{"compound": "tetragonal ScPt2Sn", "space_group": "P4/mmm, #123", "method": "PET-OMat-S (machine-learned potential)", "frequency of the lowest Γ-point optical mode (negative values denote imaginary frequencies) [cm-1]": -38.59}
{"compound": "trigonal KGeO6I", "space_group": "P312, #149", "system": "uniaxial [1-100] strain of +1.2%", "method": "r2SCAN meta-GGA", "frequency of the lowest Γ-point optical mode (negative values denote imaginary frequencies) [cm-1]": 107.2, "average high-frequency dielectric constant": 2.908, "n_avg (long-wavelength limit, mean over directions)": 1.705}
{"compound": "orthorhombic InGaPSb", "space_group": "Pmm2, #25", "method": "N12", "frequency of the lowest Γ-point optical mode (negative values denote imaginary frequencies) [cm-1]": 37.15}
{"compound": "monoclinic Mg5CdO6", "space_group": "P2/m, #10", "method": "DFT (PBEsol)", "frequency of the lowest Γ-point optical mode (negative values denote imaginary frequencies) [cm-1]": 131.9, "isotropic average of the lattice thermal conductivity tensor at 300 K [W/m·K]": 9.109, "mean phonon thermal conductivity κ_ph at 300 K, excluding phonon-isotope scattering [W/m·K]": 9.394}
{"compound": "MgNbIrZn", "space_group": "F-43m", "method": "SevenNet-0 (machine-learned potential)", "frequency of the lowest Γ-point optical mode (negative values denote imaginary frequencies) [cm-1]": 46.08}
{"compound": "tetragonal ZnIn2Se4", "space_group": "P-42m, #111", "system": "-2% (001) biaxial strain", "method": "r2SCAN meta-GGA", "frequency of the lowest Γ-point optical mode (negative values denote imaginary frequencies) [cm-1]": 55.31}
{"compound": "Fe3PdB2", "space_group": "Fmm2", "method": "SevenNet-l3i5 (machine-learned potential)", "frequency of the lowest Γ-point optical mode (negative values denote imaginary frequencies) [cm-1]": -236.9}
{"compound": "AlHfZn4", "space_group": "P6/mmm", "method": "DFT (PBEsol)", "remark": "doubtful: two programs disagree under PBEsol", "frequency of the lowest Γ-point optical mode (negative values denote imaginary frequencies) [cm-1]": 92.65}
{"compound": "tetragonal AgInCl4", "space_group": "I-4, #82", "system": "fixed NaInCl4 cell", "method": "r2SCAN meta-GGA", "remark": "doubtful", "frequency of the lowest Γ-point optical mode (negative values denote imaginary frequencies) [cm-1]": 20.79}
{"compound": "SbAsTeSe2", "space_group": "Cm", "method": "r2SCAN+D3(BJ)", "frequency of the lowest Γ-point optical mode (negative values denote imaginary frequencies) [cm-1]": 12.13}
{"compound": "alpha-GeSe", "space_group": "Pnma, #62", "system": "(001) in-plane biaxial strain of -1.5%, no out-of-plane cell relaxation", "method": "r2SCAN+rVV10", "frequency of the lowest Γ-point optical mode (negative values denote imaginary frequencies) [cm-1]": 37.47}
{"compound": "Ir2CuZn", "space_group": "C2/m", "method": "r2SCAN meta-GGA", "frequency of the lowest Γ-point optical mode (negative values denote imaginary frequencies) [cm-1]": 102.8}
{"compound": "cubic YCuPdIn", "space_group": "F-43m, #216", "system": "fixed YPtPdIn cell", "method": "DFT (PBEsol)", "frequency of the lowest Γ-point optical mode (negative values denote imaginary frequencies) [cm-1]": 71.31, "total EPC strength λ": 0.973, "electron mean free path at 300 K [nm]": 2.794}
{"compound": "tetragonal CuIn2AsTe2", "space_group": "I-4m2, #119", "method": "DFT (PBEsol)", "frequency of the lowest Γ-point optical mode (negative values denote imaginary frequencies) [cm-1]": 41.15, "isotropic average of the lattice thermal conductivity tensor at 300 K [W/m·K]": 8.866, "lattice thermal conductivity κ_⊥ (normal to c) at 300 K [W/m·K]": 9.765, "mean phonon thermal conductivity κ_ph at 300 K, excluding phonon-isotope scattering [W/m·K]": 8.959}
{"compound": "trigonal TaPt2SSe5", "space_group": "P3m1, #156", "system": "+0.8% (0001) biaxial strain", "method": "r2SCAN+D3(BJ)", "frequency of the lowest Γ-point optical mode (negative values denote imaginary frequencies) [cm-1]": 20.54}
{"compound": "monoclinic Sc4Se3STe2", "space_group": "C2, #5", "system": "+2% (010) biaxial strain", "method": "r2SCAN meta-GGA", "frequency of the lowest Γ-point optical mode (negative values denote imaginary frequencies) [cm-1]": 34.09}
{"compound": "Pb2SrHf2O7", "space_group": "I4/mmm", "method": "PET-MAD-S 1.6 (machine-learned potential)", "frequency of the lowest Γ-point optical mode (negative values denote imaginary frequencies) [cm-1]": -102.1}
{"compound": "TiNb2Si2C5", "space_group": "P3m1", "system": "on the lattice of ZrNb2Si2C5", "method": "SevenNet-0 (machine-learned potential)", "frequency of the lowest Γ-point optical mode (negative values denote imaginary frequencies) [cm-1]": 64.91}
{"compound": "A-La2O3", "method": "r2SCAN meta-GGA", "frequency of the lowest Γ-point optical mode (negative values denote imaginary frequencies) [cm-1]": 102.3, "isotropic average of the lattice thermal conductivity tensor at 300 K [W/m·K]": 4.120, "lattice thermal conductivity κ_⊥ (normal to c) at 300 K [W/m·K]": 4.215, "c-axis phonon thermal conductivity κ_ph at T = 300 K [W/m·K]": 3.929, "mean phonon thermal conductivity κ_ph at 300 K, excluding phonon-isotope scattering [W/m·K]": 4.121}
{"compound": "monoclinic CdZn3S2Te2", "space_group": "Pm, #6", "method": "r2SCAN meta-GGA", "frequency of the lowest Γ-point optical mode (negative values denote imaginary frequencies) [cm-1]": 45.65}
{"compound": "tetragonal HgF", "space_group": "I4/mmm, #139", "system": "external pressure of 8 GPa", "method": "PET-OMat-S+D3(BJ) (machine-learned potential)", "frequency of the lowest Γ-point optical mode (negative values denote imaginary frequencies) [cm-1]": 40.88}
{"compound": "D019 Fe3Ga", "space_group": "P63/mmc", "method": "r2SCAN meta-GGA", "frequency of the lowest Γ-point optical mode (negative values denote imaginary frequencies) [cm-1]": 91.46}
{"compound": "monoclinic AlB3N3Sb", "space_group": "Cm, #8", "method": "PET-OMat-S (machine-learned potential)", "frequency of the lowest Γ-point optical mode (negative values denote imaginary frequencies) [cm-1]": -77.86}
{"compound": "tetragonal Ge2TeSe", "space_group": "P4/mmm, #123", "method": "DFT-LDA", "frequency of the lowest Γ-point optical mode (negative values denote imaginary frequencies) [cm-1]": -98.44}
{"compound": "tetragonal La2Pt2In", "space_group": "P4/mbm, #127", "method": "SevenNet-0 (machine-learned potential)", "frequency of the lowest Γ-point optical mode (negative values denote imaginary frequencies) [cm-1]": 28.07}
{"compound": "monoclinic SnGe4C", "space_group": "Cm, #8", "method": "PET-OMAD-S (machine-learned potential)", "frequency of the lowest Γ-point optical mode (negative values denote imaginary frequencies) [cm-1]": 62.07}
{"compound": "Ca2CdSO6", "space_group": "R-3", "method": "r2SCAN+D3(BJ)-ATM", "frequency of the lowest Γ-point optical mode (negative values denote imaginary frequencies) [cm-1]": 133.7, "average high-frequency dielectric constant": 3.914, "n_avg (long-wavelength limit, mean over directions)": 1.978, "extraordinary minus ordinary refractive index": -0.043}
{"compound": "tetragonal Ag2MnSnSe4", "space_group": "I-42m, #121", "system": "fixed Ag2CdSnSe4 cell", "method": "SevenNet-l3i5 (machine-learned potential)", "frequency of the lowest Γ-point optical mode (negative values denote imaginary frequencies) [cm-1]": 40.13}
{"compound": "Hf3ZrBi2P2", "space_group": "P3m1", "method": "DFT (PBEsol)", "frequency of the lowest Γ-point optical mode (negative values denote imaginary frequencies) [cm-1]": 70.15}
{"compound": "rhombohedral BaPbF6", "space_group": "R-3, #148", "method": "PET-MAD-S 1.6 (machine-learned potential)", "frequency of the lowest Γ-point optical mode (negative values denote imaginary frequencies) [cm-1]": 92.95}
{"compound": "rhombohedral TaW2B6", "space_group": "R-3m, #166", "system": "uniaxial [11-20] strain of -1.5%", "method": "HISS", "frequency of the lowest Γ-point optical mode (negative values denote imaginary frequencies) [cm-1]": 102.2}
{"compound": "orthorhombic NiCo3", "space_group": "Pmmm, #47", "method": "DFT (PBEsol)", "frequency of the lowest Γ-point optical mode (negative values denote imaginary frequencies) [cm-1]": 149.9}